First-principles data

1. lithium manganese(III) oxide (space group #122): r2SCAN+U net moment 0.00 μB per atom